Li2Ag2Bi2NiO8 (space group P2/m)
functional: r2SCAN+U
max. atomic moment: 1.69 μB
net magnetization: 0.00 T
energy of the lowest non-ferromagnetic order relative to the ferromagnetic state: -1 meV per magnetic atom

Y2MgPd2 (space group P4/mbm)
functional: r2SCAN, for the best-conducting or the mean polarisation
energy ħω_pl of the lowest plasma resonance (highest-conductivity or mean polarisation): 11.10 eV

cubic AlAs, at 2 GPa
functional: PBEsol on HSE06 bands with spin–orbit coupling
isotropic average of the electron mobility at T = 300 K: 507.2 cm² V⁻¹ s⁻¹
p-type carrier mobility at 300 K (orientational average): 198.4 cm² V⁻¹ s⁻¹
measured: AlAs (zincblende, F-43m) at ambient pressure: electron mobility 280 cm²/(V s) (300 K), hole mobility 100 cm²/(V s)

CdCl2-type CdBr2 (space group R-3m), -1.2% biaxial strain in the (0001) plane
functional: rev-vdW-DF2
lowest zone-centre optic mode frequency (negative when imaginary): 76.15 cm-1
mean phonon thermal conductivity κph at a temperature of 300 K: 1.852 W/mK
lattice thermal conductivity perpendicular to the c axis at 300 K: 2.399 W/mK
c-axis phonon thermal conductivity κph at T = 300 K: 0.757 W/mK
average lattice thermal conductivity of the isotopically pure crystal at 300 K: 1.859 W/mK

Mg2VO3 (space group Imm2)
functional: r2SCAN, by a search for non-collinear orders
net magnetic moment (non-collinear calculation): 0.15 μB per formula unit

MnFeN2 (space group F-43m)
functional: DFT-r2SCAN
current spin polarization along the optimal direction: 16 %
maximum altermagnetic spin splitting: 0.36 eV
mean altermagnetic spin-splitting energy ⟨ΔE⟩: 0.102 eV
altermagnetic (AM) stabilisation energy ΔE = min(E_non-AM) − min(EAM): 40.8 meV per magnetic atom

Hf6CoIn2 (space group P-62m)
functional: anisotropic Eliashberg theory in PBEsol
Tc (aniso. Eliashberg): 5.4 K

TaO (space group Pm-3m)
functional: DFT-r2SCAN
crystal density: 13.17 g cm⁻³
decomposition energy (negative if stable): 22 meV per atom
cohesive energy of the solid: 7.56 eV/atom
total DOS at the Fermi energy: 0.27 per eV per atom

Mn2Be (space group I4/mcm)
functional: DFT-r2SCAN
formation energy per atom: -0.06 eV/atom

Na7Dy3Cl16 (space group P-1)
functional: DFT-r2SCAN
remark: 4f levels left out
calculated minimum direct energy gap: 5.57 eV

Sc2Mo3GaSi3 (space group P-1)
functional: DFT-r2SCAN
crystal density: 6.20 g cm⁻³
decomposition energy (negative if stable): 0 meV per atom
cohesive energy of the solid: 5.31 eV/atom
total DOS at the Fermi energy: 0.47 per eV per atom

AlInSb2 (space group P-4m2)
functional: DFT-PBEsol
polycrystalline shear modulus in the Voigt-Reuss-Hill approximation: 24.64 GPa
Young's modulus (Voigt–Reuss–Hill average): 63.20 GPa
maximum phonon frequency at Γ (simulation cell): 308.5 cm-1
enthalpy of mixing ΔH_mix from the F-43m end members AlSb and InSb: 7.220 meV per atom
Poisson's ratio (Hill): 0.283
aggregate compressional wave velocity VP: 4.022 km/s

CsGaO2 (space group Cmmm)
functional: DFT-r2SCAN
crystal density: 4.54 g cm⁻³
decomposition energy (negative if stable): 31 meV per atom
cohesive energy of the solid: 4.26 eV/atom

D022 NbAl3 (space group I4/mmm), -1% uniaxial strain along [110]
functional: DFT-PBEsol
mean lateral strain ε_lat: 0.123 %

Li8SrSi (space group R-3m)
functional: DFT-r2SCAN
cell volume per atom: 21.7 Å^3/atom

LiPaO3 (space group Pnma)
functional: DFT-r2SCAN
formation energy per atom: -3.36 eV/atom